DFT results

When Hf4BN3 [Pm-3m] is calculated with PET-OMAD-S (machine-learned potential), the cell volume is 95.22 Å³ and the number of formula units Z is 1.
We ran PET-OMat-S (machine-learned potential) on NiPtSi2 [P4mm, No. 99] and found that its cell volume is 53.19 Å³, its number of atoms in the cell is 4 and its volume per atom is 13.30 Å³.
We ran r²SCAN on Ca3MgCu2 [P4/mmm] and found that its cell volume (Z = 1) is 150.3 Å³ and its volume per atom is 25.05 Å³.
When In4PN3 [P-43m] is calculated with PET-OMAD-S (machine-learned potential), the cell volume is 141.6 Å³ and the number of atoms in the cell is 8.
When CuGa2Li7 [Imma, No. 74] is calculated with PBE, the cell volume (Z = 4) is 630.4 Å³ and the volume per atom is 15.76 Å³.
We ran HSE06+D3(BJ) on S3Sb4SeTe2 [R3m, No. 160] and found that its cell volume (hexagonal axes) is 769.1 Å³ and its number of formula units Z is 3.
We ran PBEsol on Bi2PSn4 [R-3m, No. 166] and found that its cell volume (hexagonal axes, Z = 3) is 584.5 Å³.
When BiNaSe2 [R-3m, No. 166] is calculated with r2SCAN+rVV10, the cell volume (hexagonal axes, Z = 3) is 315.5 Å³ and the volume per atom is 26.29 Å³.
We ran PBEsol on orthorhombic erbium manganite and found that its cell volume (Z = 4) is 212.3 Å³.
When rubidium fluosilicate [Fm-3m, No. 225] is calculated with PBEsol, the cell volume is 592.6 Å³, the number of atoms in the cell is 36 and the volume per atom is 16.46 Å³.
When Cs2H6Si [P-3m1, No. 164] is calculated with PBEsol, the cell volume (Z = 1) is 136.0 Å³ and the volume per atom is 15.11 Å³.
We ran Stillinger-Weber (force field) on Cd5SSe5Zn [Cm, No. 8] and found that its cell volume (24 atoms) is 631.9 Å³.
We ran PET-OMAD-S (machine-learned potential) on B2 AgCd and found that its cell volume (2 atoms) is 36.20 Å³.
We ran r2SCAN+rVV10 on CdIn4Sb4S [Cm] and found that its cell volume is 652.4 Å³ and its number of atoms in the cell is 20.
We ran r²SCAN on AgCa6Ga5 [Cmmm, No. 65] and found that its cell volume (Z = 2) is 586.1 Å³ and its volume per atom is 24.42 Å³.
When La2Cu2GeSn [P-6m2] is calculated with LDA, the cell volume (6 atoms) is 132.2 Å³.
When CaSc2Te4 [Imma, No. 74] is calculated with r2SCAN+rVV10, the cell volume (Z = 4) is 866.6 Å³ and the volume per atom is 30.95 Å³.
When CdPbS2 [P4/mmm] is calculated with r²SCAN, the cell volume (Z = 1) is 94.18 Å³.
When Ag2Au4Cd3 [C2/m, No. 12] is calculated with optB88-vdW, the cell volume is 347.9 Å³ and the number of atoms in the cell is 18.
We ran rev-vdW-DF2 on 1T-SSeSn and found that its cell volume is 73.88 Å³ and its number of formula units Z is 1.
We ran r²SCAN on NaCl-type tin monotelluride and found that its cell volume (8 atoms) is 257.0 Å³ and its volume per atom is 32.12 Å³.
We ran B3PW91 on Li2Se4SnSr [I-42m, No. 121] and found that its cell volume is 415.4 Å³ and its number of formula units Z is 2.
We ran r²SCAN on PdPt2Sn [P4/mmm, No. 123] and found that its cell volume (4 atoms) is 64.72 Å³.
When SnSi8C [R3m] is calculated with PET-MAD-S 1.6 (machine-learned potential), the cell volume (hexagonal axes, 30 atoms) is 580.9 Å³.